Simulation summary

compound & symmetry & method & bulk modulus B [GPa] \\
\hline
Ca$_{2}$Bi$_{2}$SiO$_{4}$(PO$_{4}$)$_{2}$ & P1, triclinic & r2SCAN+rVV10 & 51 \\